Simulation summary

Crystal, Symmetry, Theory, Formation energy from the elements [eV per atom]
cubic HfRh3H, "Pm-3m, no. 221", DFT (r2SCAN), -0.71